First-principles data

According to r²SCAN+rVV10, TiGeMoS4 [#2] has a cell volume V (28 atoms) of 562.2 Å³. According to DFT (r2SCAN), NbLuN2 [#194] has a unit-cell volume of 93.20 Å³, a number of atoms in the cell of 8 and a volume per atom of 11.65 Å³. At the PET-OMat-S (machine-learned potential) level, WC-type VN [P-6m2] shows a unit cell volume of 17.22 Å³, a number of atoms in the cell of 2 and a volume per atom of 8.612 Å³. According to hybrid DFT (HSE06), LaPTe [P21/m] has a conventional cell volume (Z = 4) of 337.3 Å³ and a volume per atom of 28.11 Å³.